DFT results

We ran PBEsol+D3(BJ) on wurtzite CdTe and found that its unit cell volume (4 atoms) is 131.9 Å³.
When Ba3ZnN2O (space group P4/mmm) is calculated with r2SCAN meta-GGA, the unit cell volume is 154.6 Å³, the number of atoms in the cell is 7 and the volume per atom is 22.09 Å³.
We ran r2SCAN meta-GGA on AgCu4Al5 (space group C2/m) and found that its conventional cell volume (20 atoms) is 289.2 Å³.
When ZrSi3C2Ge2 (space group Cmm2) is calculated with r2SCAN meta-GGA, the volume of the conventional unit cell (Z = 2) is 259.2 Å³.